Simulation summary

## CuNi3 (R-3m, No. 166)
r2SCAN results
conventional cell volume (hexagonal axes): 128.6 Å³
number of atoms in the cell: 12

## HgSb (Pbca, No. 61)
LDA results
unit cell volume (Z = 8): 447.7 Å³

## H4I3NPb (Pnma, No. 62)
r2SCAN+rVV10 results
conventional cell volume (36 atoms): 839.9 Å³
volume per atom: 23.33 Å³

## CdIn2S4 (Fd-3m)
r2SCAN results
volume of the conventional unit cell: 1301 Å³
number of atoms in the cell: 56